Within GFN1-xTB (tight binding), ordered Sn0.125Ge0.25Si0.625 in Pmm2, #25 is found to have a unit cell volume of 189.3 Å³, a number of atoms in the cell of 8 and a volume per atom of 23.66 Å³.
CsH2PO4 in P21/m was studied in BLYP, where its unit cell volume (Z = 2) equals 259.4 Å³.
Within r2SCAN meta-GGA, Pt4Pd3Au5 in Cm, #8 is found to have a unit cell volume of 384.8 Å³, a number of formula units Z of 2 and a volume per atom of 16.03 Å³.
KInTe2 in I4/mcm was studied in r²SCAN+SOC, where its unit cell volume (16 atoms) equals 563.5 Å³.
ordered BaMgSi0.5Ge0.5 in Pmc21, #26 was studied in MACE-MPA-0 (machine-learned potential), where its unit cell volume equals 343.2 Å³ and its number of atoms in the cell equals 12.
CuCl2 in Pbca, #61 was studied in r2SCAN meta-GGA, where its unit cell volume (Z = 4) equals 267.8 Å³ and its volume per atom equals 22.32 Å³.
Within DFT (PBEsol), Ti4Al in Imma, #74 is found to have a unit cell volume of 322.4 Å³, a number of atoms in the cell of 20 and a volume per atom of 16.12 Å³.
Hf2Cr3Mn in R-3m was studied in r2SCAN meta-GGA, where its unit cell volume (hexagonal axes) equals 259.1 Å³ and its number of atoms in the cell equals 18.
Within DFT (PBEsol), Mg2Y3Sn in P-3m1, #164 is found to have a unit cell volume (6 atoms) of 154.5 Å³.
Within r²SCAN+U, Ca2MnF6 in I4/mmm, #139 is found to have a unit cell volume (18 atoms) of 229.9 Å³.
Mo3Sb in Pm-3n, #223 was studied in DFT (PBEsol), where its unit cell volume (Z = 2) equals 129.4 Å³.
LaCuAl4Ge2 in R-3m was studied in r2SCAN meta-GGA, where its unit cell volume (hexagonal axes, Z = 3) equals 475.2 Å³ and its volume per atom equals 19.80 Å³.
TaNb2WO8 in P-1, #2 was studied in r2SCAN meta-GGA, where its unit cell volume (Z = 1) equals 138.9 Å³.
Sr23Hf4TiO32 in Cmmm, #65 was studied in r²SCAN0, where its unit cell volume (120 atoms) equals 2028 Å³ and its volume per atom equals 16.90 Å³.
Ta3V3C2N in P3, #143 was studied in DFT (PBEsol), where its unit cell volume equals 108.1 Å³ and its number of atoms in the cell equals 9.
Lu2PBi in P4/nmm, #129 was studied in DFT (PBEsol), where its unit cell volume equals 218.3 Å³, its number of formula units Z equals 2 and its volume per atom equals 27.29 Å³.
NbS2 in R-3m was studied in DFT-LDA, where its unit cell volume (hexagonal axes) equals 165.4 Å³ and its number of formula units Z equals 3.
Within r2SCAN meta-GGA, V2S3 in R-3c, #167 is found to have a unit cell volume (hexagonal axes, 30 atoms) of 466.9 Å³.
Within r2SCAN meta-GGA, Hf2Co in Fd-3m is found to have a unit cell volume (96 atoms) of 1712 Å³.
AcSi2P2N7 in Pmn21, #31 was studied in r2SCAN meta-GGA, where its unit cell volume equals 281.0 Å³ and its number of atoms in the cell equals 24.
Within r²SCAN+rVV10, Cs2AgAlP2 in Ibam, #72 is found to have a unit cell volume (24 atoms) of 642.5 Å³.
Within MACE-MPA-0 (machine-learned potential), Mn3CuN in P-4m2, #115 (remark: doubtful) is found to have a unit cell volume (5 atoms) of 55.45 Å³.
NbP in P63/mmc, #194 was studied in r²SCAN+rVV10, where its unit cell volume (8 atoms) equals 127.2 Å³ and its volume per atom equals 15.90 Å³.
Bi2TiAlO6 in Fm-3m, #225 was studied in DFT-LDA, where its unit cell volume (Z = 4) equals 446.6 Å³ and its volume per atom equals 11.16 Å³.